Calculated properties

Q: What does vdW-DF-cx give for Na2LiSb (F-43m)?
A: The unit-cell volume (16 atoms) is 375.5 Å³.